YCu2GaSi (yttrium copper gallium silicide) (space group I4mm) | DFT-r2SCAN | Y 4d partial density of states at the Fermi level per eV per Y atom 0.54 | Cu 3d partial density of states at the Fermi level per eV per Cu atom 0.095 | Ga 4s partial density of states at the Fermi level per eV per Ga atom 0.037 | Ga 4p partial density of states at the Fermi level per eV per Ga atom 0.35 | Si 3p partial density of states at the Fermi level per eV per Si atom 0.20
TlLiCu2Br4 (thallium lithium copper bromide) (space group I222) | DFT-r2SCAN | hole effective mass (harmonic mean over directions) 1.329 m₀
PtGeSe (space group Pca21), Se-site vacancy (VSe), optimal growth conditions for forming the defect | r2SCAN with HSE06 band edges | formation energy E_f of the defect with charge +2 for a Fermi level at the top of the valence band 0.96 eV | formation energy E_f of the defect with charge +1 for a Fermi level at the top of the valence band 1.63 eV | formation energy E_f of the defect with charge 0 for a Fermi level at the top of the valence band 2.16 eV
La-Y-Mg compound La4YMg3 (space group P4/mmm) | DFT-r2SCAN | average Bader volume of La 34.0 Å³ | average Bader volume of Y 37.2 Å³ | average Bader volume of Mg 29.7 Å³
TlCuTe (thallium copper telluride) (space group P4/nmm) | TM | theoretical bandgap energy 0.00 eV
gallium(III) telluride (space group Cc), F on the Te site (FTe), Wyckoff site 4a, x = 0.13, y = 0.42, z = 0.36 | r2SCAN+rVV10 with HSE06 band edges | zero-phonon line for electron capture in charge state +1 0.68 eV | reorganization energy for electron capture by the q = +1 defect 0.47 eV | mean phonon energy ħω for electron capture at q = +1 9 meV | lower limit on the Huang–Rhys factor for electron capture by a center of charge +1 50.2 | classical activation energy for non-radiative electron capture by a centre of charge +1 0.02 eV
SrCuH3 (strontium copper hydride) (space group Cmc21) | DFT-r2SCAN | energy above the convex hull 10 meV per atom | cohesion energy 2.96 eV per atom | ρ_calc 4.15 g/cc
Gd3Al4SiO11N (space group F222) | DFT-r2SCAN (remark: the magnetic order is undecided) | magnetic moment 0.00 μ_B/atom
amorphous Zr47Ti31Hf11Y11 oxide | r2SCAN+rVV10 (remark: a learned potential made the glass) | density d 5.41 g/cc
Cd4BeSTe4 (space group R3m) | DFT-PBEsol | C33 86.57 GPa | C44 14.19 GPa | Poisson's ratio (Voigt–Reuss–Hill average) 0.341 | longitudinal wave velocity of the polycrystalline aggregate 3.493 km s⁻¹ | shear sound speed (polycrystalline) 1.716 km s⁻¹ | Debye temperature from elastic constants 185.2 K
RbPuSn2Br8 (rubidium plutonium tin bromide) (space group P-1) | r2SCAN+rVV10 | magnitude of the spin contribution to the plutonium magnetic moment in the presence of SOC 4.62 μ_B | net spin moment with SOC 4.86 μB per formula unit
rhombohedral PdCoO2 (0001)/B1 CdO (100) interface | r2SCAN+rVV10 | minimum distance across the interface d_min 2.15 Å | interfacial dipole shift 0.880 eV